Simulation summary

r2SCAN+U run on monoclinic Hf2CrBa3O9 (space group C2/m, No. 12) finished: rms displacement u_rms of Hf along [100] at T = 298 K = 0.052 Å, rms displacement u_rms of Hf along [010] at T = 298 K = 0.054 Å, root mean square atomic displacement (Hf, ∥ c, 298 K) = 0.052 Å, rms displacement u_rms of O along [100] at T = 298 K = 0.079 Å, rms displacement u_rms of O along [010] at T = 298 K = 0.080 Å, root mean square atomic displacement (O, ∥ c, 298 K) = 0.079 Å